First-principles data

SrPbS2 [I41/amd] was studied in r2SCAN+rVV10, where its calculated least direct gap equals 1.96 eV.
Within rev-vdW-DF2, WZrSeTe3 [P3m1] is found to have a calculated band gap of 0.00 eV.